DFT results

Positive charge carriers (holes) in half-Heusler NbRuSb (F4̄3m) was studied in HSE06 + SOC, where its highest power factor over relaxation time (300 K) equals 26 ×10¹⁰ W/(m K² s), its highest power factor over relaxation time (600 K) equals 73 ×10¹⁰ W/(m K² s) and its highest power factor over relaxation time (900 K) equals 130 ×10¹⁰ W/(m K² s).
Within r²SCAN + SOC, positive charge carriers (holes) in rhombohedral Li₂O₁₁Ta₄ (R3̄c) is found to have a highest power factor over relaxation time (300 K) of 7.2 ×10¹⁰ W/(m K² s), a highest power factor over relaxation time (600 K) of 17 ×10¹⁰ W/(m K² s) and a highest power factor over relaxation time (900 K) of 21 ×10¹⁰ W/(m K² s).
Electrons in Re2SbO6 (C2/c) was studied in r²SCAN + SOC (remark: The undoped crystal's own electrons and holes change the coefficient by 10 μV/K or more up to 10²¹ per cm³ at 300 K, up to 10²¹ at 600 K and up to 10²¹ at 900 K, and the second set's often at heavier doping and lower temperature too. Those values hang on the overlap, and on giving electrons and holes the same relaxation time. r2SCAN can close a real gap. HSE06 gives these bands no gap), where its highest power factor over relaxation time (300 K) equals 0.84 ×10¹⁰ W/(m K² s), its highest power factor over relaxation time (600 K) equals 1.8 ×10¹⁰ W/(m K² s) and its highest power factor over relaxation time (900 K) equals 1.8 ×10¹⁰ W/(m K² s).
Electrons in CaRu2As2 (I4/mmm) was studied in r²SCAN + SOC (remark: The undoped crystal's own electrons and holes change the coefficient by 10 μV/K or more up to 10²¹ per cm³ at 300 K, up to 10²¹ at 600 K and up to 10²¹ at 900 K, and the second set's often at heavier doping and lower temperature too. Those values hang on the overlap, and on giving electrons and holes the same relaxation time. r2SCAN can close a real gap. HSE06 gives these bands no gap), where its highest power factor over relaxation time (300 K) equals 0.068 ×10¹⁰ W/(m K² s), its highest power factor over relaxation time (600 K) equals 0.24 ×10¹⁰ W/(m K² s) and its highest power factor over relaxation time (900 K) equals 0.42 ×10¹⁰ W/(m K² s).
Holes in Ga2Al2As2O9 (Pbam) was studied in HSE06 + SOC, where its highest power factor over relaxation time (300 K) equals 22 ×10¹⁰ W/(m K² s), its highest power factor over relaxation time (600 K) equals 31 ×10¹⁰ W/(m K² s) and its highest power factor over relaxation time (900 K) equals 32 ×10¹⁰ W/(m K² s).
Positive charge carriers (holes) in tetragonal MgNi₂Sb₂Ti (I4̄2d) was studied in HSE06 + SOC, where its highest power factor over relaxation time (with a coefficient of at least 100 microvolt per K, 300 K) equals 6.3 ×10¹⁰ W/(m K² s).
Positive charge carriers (holes) in tetragonal Ag₂SiTe₄Zn (I4̄2m) was studied in r²SCAN + SOC (remark: The undoped crystal's own electrons and holes change the coefficient by 10 μV/K or more up to 10¹⁸ per cm³ at 600 K and up to 10¹⁹ at 900 K, and the second set's often at heavier doping and lower temperature too. Those values, of which some even have their sign reversed, hang on the gap, and on giving electrons and holes the same relaxation time. r2SCAN usually makes a gap too narrow. HSE06 gives these bands a gap of 0.75 eV), where its highest power factor over relaxation time (with a coefficient of at least 100 microvolt per K, 300 K) equals 5.2 ×10¹⁰ W/(m K² s) and its highest power factor over relaxation time (with a coefficient of at least 100 microvolt per K, 600 K) equals 29 ×10¹⁰ W/(m K² s).
Positive charge carriers (holes) in orthorhombic GaInS₃ (Cmc2₁) was studied in HSE06 + SOC, where its highest power factor over relaxation time (300 K) equals 22 ×10¹⁰ W/(m K² s), its highest power factor over relaxation time (600 K) equals 46 ×10¹⁰ W/(m K² s) and its highest power factor over relaxation time (900 K) equals 65 ×10¹⁰ W/(m K² s).